DFT results

* CRe2SiY in No. 62: anisotropic Eliashberg theory in r2SCAN anisotropic Eliashberg T_c (r2SCAN) 0.0 K